Computed values

lithium selenide Li3Se4 (P-6m2, No. 187)
functional: r2SCAN+D4
unit cell volume (Z = 1): 144.9 Å³
volume per atom: 20.70 Å³

GeSi2O6 (C222, No. 21)
functional: DFT-PBEsol
cell volume V: 267.6 Å³
number of formula units Z: 2
volume per atom: 14.86 Å³

Cd6SeS2Te3 (P31m)
functional: DFT-PBE
volume of the unit cell: 382.3 Å³
number of formula units Z: 1
volume per atom: 31.86 Å³

Mg5P2Te2 (P21/m, No. 11)
functional: r2SCAN+rVV10
volume of the unit cell (18 atoms): 449.3 Å³

Cu6ZnAl2 intermetallic (C2/c, No. 15)
functional: DFT-r2SCAN
unit-cell volume (36 atoms): 444.2 Å³
volume per atom: 12.34 Å³

CsSr4 intermetallic (R-3m, No. 166)
functional: PET-OMAD-S (machine-learned potential)
unit-cell volume (hexagonal axes): 862.4 Å³
number of atoms in the cell: 15
volume per atom: 57.49 Å³

SnSiC2 (P3m1)
functional: DFT-PBEsol
unit cell volume: 104.5 Å³
number of formula units Z: 2
volume per atom: 13.07 Å³

lanthanum niobium oxide LaNbO3 (Pm-3m, No. 221)
functional: vdW-DF-cx
cell volume V (Z = 1): 66.86 Å³